{"formula": "Hg(NO3)(OH)", "sg": "#14", "xc": "r2SCAN+SOC", "VB spin splitting [meV]": 0.00, "coefficient α of the SOC-induced valence-band spin splitting [eV Å]": 0.00, "conduction-electron spin splitting [meV]": 0.00, "conduction-band spin-splitting coefficient α [eV Å]": 0.00}
{"formula": "rock-salt HfC", "sg": "#225", "xc": "HSE06", "average volume per atom [A^3/atom]": 12.5}
{"formula": "CsRbCd2P2", "sg": "P-3m1", "xc": "LDA", "remark": "doubtful: the gap is so narrow that the bands may be crossed or inverted", "calculated electronic band gap [eV]": 0.06}
{"formula": "RaFeOsO6", "sg": "#149", "xc": "r2SCAN+U", "ΔE to next VB (same spin) [eV]": 0.58}